{"compound": "In", "space_group": "Im-3m", "method": "DFT (PBE)", "volume of the conventional unit cell [Å³]": 55.86, "number of atoms in the cell": 2}
{"compound": "V₂O₅·H₂O", "space_group": "P1", "method": "r2SCAN+D4", "unit-cell volume [Å³]": 104.9, "number of atoms in the cell": 10, "volume per atom [Å³]": 10.49}
{"compound": "LuNi2B2C", "space_group": "I4/mmm", "method": "r2SCAN, at 300 K with vibrations", "unit cell volume (Z = 2) [Å³]": 126.2, "volume per atom [Å³]": 10.52}
{"compound": "Mg₂PN₃", "space_group": "Cmc2₁", "method": "PET-OMAD-S (machine-learned potential)", "unit cell volume (24 atoms) [Å³]": 260.2, "volume per atom [Å³]": 10.84}
{"compound": "Cr₄TaTi", "space_group": "F4̄3m", "method": "r2SCAN meta-GGA", "conventional cell volume [Å³]": 320.4, "number of formula units Z": 4}
{"compound": "Li₃Ge", "space_group": "C2/m", "method": "DFT (PBE)", "cell volume V [Å³]": 486.7, "number of formula units Z": 8, "volume per atom [Å³]": 15.21}
{"compound": "scandium(III) telluride", "space_group": "Pnma", "method": "r2SCAN+rVV10", "unit-cell volume (20 atoms) [Å³]": 565.6}
{"compound": "AlMg₂KTe₄", "space_group": "I4̄2m", "method": "r2SCAN+rVV10", "volume of the unit cell (16 atoms) [Å³]": 532.8, "volume per atom [Å³]": 33.30}
{"compound": "Zn₂CdTe₃", "space_group": "Cc", "method": "HSEsol", "volume of the unit cell [Å³]": 715.4, "number of atoms in the cell": 24}
{"compound": "Co₉PrP₅", "space_group": "P6₃/mmc", "method": "DFT (PBE)", "volume of the conventional unit cell (Z = 2) [Å³]": 378.0}
{"compound": "strontium carbonate", "space_group": "R3m", "method": "MACE-MPA-0 (machine-learned potential)", "unit-cell volume (hexagonal axes, Z = 3) [Å³]": 205.0}
{"compound": "MnKPO₃F₃", "space_group": "P2₁/c", "method": "r2SCAN+U", "volume of the conventional unit cell (Z = 4) [Å³]": 477.4}
{"compound": "InScLi₂S₄", "space_group": "P222₁", "method": "DFT (PBEsol)", "cell volume [Å³]": 358.3, "number of atoms in the cell": 16}
{"compound": "YCd2AsO6", "space_group": "R3", "method": "HSE06 hybrid DFT", "unit cell volume (hexagonal axes, Z = 3) [Å³]": 361.3}
{"compound": "SrMgAl4", "space_group": "P6/mmm", "method": "r2SCAN+SOC", "volume of the conventional unit cell (Z = 1) [Å³]": 134.7, "volume per atom [Å³]": 22.45}
{"compound": "W₆Ti₄O₂₅", "space_group": "Cmcm", "method": "r2SCAN meta-GGA", "unit cell volume (140 atoms) [Å³]": 2387, "volume per atom [Å³]": 17.05}
{"compound": "Rh₄FeCrGe₂", "space_group": "R3̄m", "method": "DFT (PBEsol)", "unit-cell volume (hexagonal axes, Z = 3) [Å³]": 321.8, "volume per atom [Å³]": 13.41}
{"compound": "ZnCd₄SeTe₄", "space_group": "R3m", "method": "DFT (PBEsol)", "cell volume V (hexagonal axes) [Å³]": 951.2, "number of formula units Z": 3}
{"compound": "Ni₃V₂Sb₃", "space_group": "Imm2", "method": "r2SCAN+rVV10", "volume of the unit cell [Å³]": 286.4, "number of formula units Z": 2}
{"compound": "Ag₈PdCa₃", "space_group": "R3m", "method": "r2SCAN meta-GGA", "unit cell volume (hexagonal axes, 36 atoms) [Å³]": 742.7}
{"compound": "FeBrCl", "space_group": "P222₁", "method": "r2SCAN+rVV10", "unit cell volume [Å³]": 159.4, "number of atoms in the cell": 6, "volume per atom [Å³]": 26.56}
{"compound": "Mn₂ThB₆", "space_group": "Immm", "method": "r2SCAN meta-GGA", "cell volume V (Z = 2) [Å³]": 170.6}
{"compound": "WPdRb₂S₄", "space_group": "Fddd", "method": "r2SCAN+rVV10", "cell volume [Å³]": 1732, "number of formula units Z": 8, "volume per atom [Å³]": 27.06}
{"compound": "Cr₂OSI₂", "space_group": "Pmm2", "method": "r2SCAN+rVV10", "cell volume [Å³]": 139.2, "number of atoms in the cell": 6}